Calculated properties

- ThCu2Si2 (I4/mmm): GGA-PBEsol unit-cell volume (10 atoms) 161.6 Å³
- α-Sr2CrO4 (I4/mmm): GGA-PBEsol unit-cell volume 177.1 Å³, number of formula units Z 2, volume per atom 12.65 Å³
- Ga₅Lu₄Sc (#123): r²SCAN unit-cell volume 204.4 Å³, number of atoms in the cell 10
- CoNb₄NiW₂ (#166): r²SCAN unit-cell volume (hexagonal axes, Z = 3) 380.9 Å³
- rutile NbO₂: r²SCAN unit-cell volume 70.63 Å³, number of atoms in the cell 6
- Bi₂KLiMg₂ (#99): AM05 unit-cell volume 189.1 Å³, number of formula units Z 1
- cubic antiperovskite AsCa₃N: r²SCAN unit-cell volume 107.3 Å³, number of formula units Z 1, volume per atom 21.47 Å³
- Al₂AsIr₃KNiPdSbZr₂ (#156): r²SCAN unit-cell volume (12 atoms) 226.0 Å³
- SbSe₃SnTl (#2): r2SCAN+rVV10 unit-cell volume (Z = 2) 331.6 Å³
- MoReS₆Ti (#156): HSE06+D3(BJ) (remark: doubtful: the cell isn't fully relaxed) unit-cell volume 151.8 Å³, number of atoms in the cell 9
- CrOZr₃ (#63): GGA-PBEsol unit-cell volume 318.7 Å³, number of atoms in the cell 20
- AlLuN₂ (#156): r2SCAN+rVV10 unit-cell volume 49.08 Å³, number of formula units Z 1, volume per atom 12.27 Å³
- Co₃Pt (#65): GGA-PBEsol unit-cell volume 94.44 Å³, number of formula units Z 2, volume per atom 11.80 Å³
- NaPdTe (#216): r²SCAN unit-cell volume (12 atoms) 268.7 Å³
- chalcopyrite MgSnAs2 (I-42d): r²SCAN unit-cell volume (16 atoms) 442.5 Å³
- Pt3Sb (P63/mmc): GGA-PBEsol unit-cell volume (Z = 2) 132.2 Å³, volume per atom 16.52 Å³